formula; symmetry; case; method; remark; result
Cu3KTe2; C2/m, monoclinic; substitutional antimony on the tellurium site, site multiplicity 4, Wyckoff letter i, coordinates 0.2, 0, 0.7; HSE06; -; "E(0/−) - E_VBM 0.03 eV; E_CBM - E(0/−) 1.33 eV"
amorphous Al3O3N; -; interstitial N, mean over sites; r2SCAN; "the same calculation in HSE06 failed its lab check in oxides; a learned potential made the glass"; "E(−/3−) - E_VBM 2.27 eV; E(0/3−) - E_VBM 2.05 eV"
monoclinic NbAlO4; -; oxygen vacancy, site multiplicity 4, Wyckoff letter i, coordinates 0.37, 0, 0.81; r2SCAN with HSE06 band edges; -; "E(2+/+) - E_VBM 3.25 eV; E_CBM - E(2+/+) 1.42 eV"
rutile GeO2; -; substitutional chlorine on the oxygen site; r2SCAN with HSE06 band edges; further charges may be stable; "E(+/0) - E_VBM 3.71 eV; E_CBM - E(+/0) 0.02 eV"
LiN3; C2/m, monoclinic; substitutional sulfur on the nitrogen site, site multiplicity 4, Wyckoff letter i, coordinates 0.38, 0, 0.26; r2SCAN with HSE06 band edges; further charges may be stable; "E(+/0) - E_VBM 2.09 eV; E_CBM - E(+/0) 2.93 eV; E(0/−) - E_VBM 2.70 eV; E_CBM - E(0/−) 2.32 eV"
AgLa3O6; P2/m, monoclinic; silver interstitial; r2SCAN with HSE06 band edges; further charges may be stable; "E(0/−) - E_VBM 1.69 eV; E_CBM - E(0/−) 0.78 eV"
Al4SrO7; C2/c, monoclinic; hydrogen at an interstitial site; DD-RSH-CAM; -; "E(+/−) - E_VBM 5.81 eV; E_CBM - E(+/−) 2.24 eV"
Pt3Mg2O8; C2/m, monoclinic; substitutional lithium on the magnesium site; HSE06; further charges may be stable; "E(0/−) - E_VBM 0.59 eV; E_CBM - E(0/−) 2.45 eV"
Zr3TiO8; I-42m; Mn on Zr's site, site 4d at 0 0.5 0.25; HSE06; -; "E(−/2−) - E_VBM 2.51 eV; E_CBM - E(−/2−) 2.62 eV"
amorphous SiO2; -; W on Si's site, mean over sites; HSE06; "this method failed its lab check; a learned potential made the glass; HSE06 spreads holes too much in silica"; "E(2+/+) - E_VBM 2.11 eV; E_CBM - E(2+/+) 5.38 eV; E(+/0) - E_VBM 4.08 eV; E_CBM - E(+/0) 3.42 eV; E(0/−) - E_VBM 6.07 eV; E_CBM - E(0/−) 1.42 eV"
Cu2La2O2TeS; P4mm, tetragonal; substitutional fluorine on the sulfur site; HSE06; -; "E(+/−) - E_VBM 1.17 eV; E_CBM - E(+/−) 1.13 eV"
AgBa2Sb; Fm-3m, cubic; hydrogen at an interstitial site; HSE06; further charges may be stable; "E(+/−) - E_VBM 0.41 eV; E_CBM - E(+/−) 0.07 eV"
GaInCu2O4; P-3m1, trigonal; substitutional nitrogen on the oxygen site, Wyckoff position 2d (1/3, 2/3, 0.42); HSE06; further charges may be stable; "E(0/−) - E_VBM 0.55 eV; E_CBM - E(0/−) 1.31 eV"
MoN2; P6_3/mmc, hexagonal; hydrogen at an interstitial site; HSE06; -; "E(+/0) - E_VBM 1.52 eV; E_CBM - E(+/0) 0.05 eV"
La6WO12; R-3; Co on W's site; HSE06; further charges may be stable; "E(2+/+) - E_VBM 0.62 eV; E_CBM - E(2+/+) 3.95 eV; E(+/2−) - E_VBM 1.35 eV; E_CBM - E(+/2−) 3.22 eV; E(2−/3−) - E_VBM 1.45 eV; E_CBM - E(2−/3−) 3.12 eV"
baddeleyite (ZrO2); -; substitutional aluminum on the zirconium site; r2SCAN; the host may rearrange around Al_Zr(+1); E(+/0) - E_VBM 0.00 eV
orthorhombic Y2TiO5; Pnma; O vacancy, site 4c at 0.27 0.25 0.38; r2SCAN with HSE06 band edges; further charges may be stable; "E(2+/+) - E_VBM 3.60 eV; E_CBM - E(2+/+) 1.59 eV; E(+/0) - E_VBM 3.85 eV; E_CBM - E(+/0) 1.34 eV"
theta-Al2O3; C2/m; Mg on Al's site next to a vacancy of Al; HSE06; "the host may rearrange around Mg_Al–v_Al(+1); Mg_Al–v_Al can rearrange into a lower defect"; "E(+/−) - E_VBM 1.03 eV; E_CBM - E(+/−) 5.54 eV"
Sn2InBi3Se8; C2/m, monoclinic; substitutional antimony on the tin site; HSE06; -; "E(+/0) - E_VBM 0.65 eV; E_CBM - E(+/0) 0.00 eV"
orthorhombic BaCO3; Pnma, orthorhombic; oxygen vacancy, 8d site (0.08, 0.04, 0.82); DD-RSH-CAM; -; "E(2+/+) - E_VBM 3.45 eV; E_CBM - E(2+/+) 5.65 eV; E(+/0) - E_VBM 4.57 eV; E_CBM - E(+/0) 4.53 eV; E(0/−) - E_VBM 8.12 eV; E_CBM - E(0/−) 0.98 eV"
Sb3AsSe6; P2_1/m, monoclinic; selenium vacancy, Wyckoff 2e, x = 0.03, y = 0.25, z = 0.88; r2SCAN+rVV10 with HSE06 band edges; further charges may be stable; "E(2+/0) - E_VBM 0.13 eV; E_CBM - E(2+/0) 0.27 eV"
non-crystalline O0.6667Hf0.3333; -; substitutional gallium on the hafnium site, site-to-site average; r2SCAN; "the same calculation in HSE06 failed its lab check; a learned potential made the glass"; "E(0/−) - E_VBM 0.39 eV; E(−/2−) - E_VBM 4.32 eV; E(2−/3−) - E_VBM 3.11 eV; E(−/3−) - E_VBM 3.71 eV"
GeNb2Te4; P2_1/c, monoclinic; substitutional fluorine on the tellurium site, Wyckoff 4e, x = 0.44, y = 0.24, z = 0.12; r2SCAN+rVV10 with HSE06 band edges; -; "E(0/−) - E_VBM 0.12 eV; E_CBM - E(0/−) 0.12 eV"
orthorhombic AlLi3F6; -; aluminum interstitial; HSE06; -; "E(3+/+) - E_VBM 7.10 eV; E_CBM - E(3+/+) 3.59 eV; E(+/0) - E_VBM 8.46 eV; E_CBM - E(+/0) 2.23 eV"
Cs3ZnH5; I4/mcm; interstitial H; HSE06; -; "E(+/−) - E_VBM 2.40 eV; E_CBM - E(+/−) 1.31 eV"
2H-MoSe2; P6_3/mmc, hexagonal; substitutional tantalum on the molybdenum site; r2SCAN+rVV10 with HSE06 band edges; -; "E(0/−) - E_VBM 0.08 eV; E_CBM - E(0/−) 1.31 eV"
BeHgS2; I-42d, tetragonal; hydrogen at an interstitial site; DD-RSH-CAM; further charges may be stable; "E(+/−) - E_VBM 2.61 eV; E_CBM - E(+/−) 0.24 eV"
wurtzite-derived Mg2SbN3; Cmc21; W on Sb's site; DD-RSH-CAM; further charges may be stable; "E(+/0) - E_VBM 3.14 eV; E_CBM - E(+/0) 0.19 eV"
zinc-blende InP; F-43m; Cd on In's site next to a vacancy of P; HSE06; at or just beyond a band edge in HSE06; "E(0/−) - E_VBM 1.44 eV; E_CBM - E(0/−) -0.09 eV"
C16H12K2O6; P2_1/c, monoclinic; substitutional chlorine on the oxygen site, Wyckoff 4e, x = 0.08, y = 0.66, z = 0.32; r2SCAN+rVV10 with HSE06 band edges; -; "E(+/0) - E_VBM 2.67 eV; E_CBM - E(+/0) 2.03 eV; E(0/−) - E_VBM 4.62 eV"
CdCu2GeTe2Se2; C2, monoclinic; substitutional nitrogen on the selenium site; r2SCAN+rVV10 with HSE06 band edges; -; "E(0/−) - E_VBM 0.04 eV; E_CBM - E(0/−) 0.75 eV"
Cd3BeTe4; I-42m; interstitial H; DD-RSH-CAM; -; "E(+/−) - E_VBM 1.10 eV; E_CBM - E(+/−) 1.32 eV"